formula	symmetry	theory	result
Ca<sub>4</sub>MgAu<sub>5</sub>	P4/mmm, No. 123	r2SCAN	average Bader volume of Ca 13.6 Å³; average Bader volume of Mg 6.4 Å³; average Bader volume of Au 32.4 Å³
PtIn6Ge2	P-62m	r2SCAN	average Bader volume of Pt 24.6 Å³; average Bader volume of In 21.7 Å³; average Bader volume of Ge 24.2 Å³
La<sub>2</sub>Co<sub>2</sub>Sn	Cmmm, No. 65	r2SCAN	average Bader volume of La 23.2 Å³; average Bader volume of Co 19.0 Å³; average Bader volume of Sn 34.3 Å³
CsGdMnSe<sub>3</sub>	Cmcm, No. 63	r2SCAN+rVV10	average Bader volume of Cs 38.0 Å³; average Bader volume of Gd 17.3 Å³; average Bader volume of Mn 14.4 Å³; average Bader volume of Se 38.0 Å³
Cs<sub>2</sub>RbPbF<sub>6</sub>	R-3m, No. 166	r2SCAN	average Bader volume of Cs 39.2 Å³; average Bader volume of Rb 25.0 Å³; average Bader volume of Pb 16.8 Å³; average Bader volume of F 18.8 Å³
La<sub>3</sub>Ni<sub>2</sub>In<sub>3</sub>	P-62m, No. 189	r2SCAN	average Bader volume of La 23.3 Å³; average Bader volume of Ni 21.1 Å³; average Bader volume of In 29.5 Å³
Ni9AlSb2	P4/mmm	r2SCAN	average Bader volume of Ni 11.9 Å³; average Bader volume of Al 5.5 Å³; average Bader volume of Sb 15.8 Å³
Sc<sub>2</sub>Ga<sub>5</sub>Al	Pbam, No. 55	r2SCAN	average Bader volume of Sc 11.2 Å³; average Bader volume of Ga 19.4 Å³; average Bader volume of Al 15.2 Å³